{"formula": "N4SiSnZn2", "sg": "#31", "xc": "r²SCAN", "E_above_hull [meV per atom]": 21, "E_coh per atom [eV atom⁻¹]": 4.26, "density [g/cm3]": 5.90, "heat of formation with spin-orbit effects included [eV atom⁻¹]": -0.505}
{"formula": "Tl2MnGeCl6", "sg": "R-3", "xc": "r²SCAN+U+rVV10", "E_above_hull [meV per atom]": 41, "density [g/cm3]": 4.78, "heat of formation with spin-orbit effects included [eV atom⁻¹]": -1.177}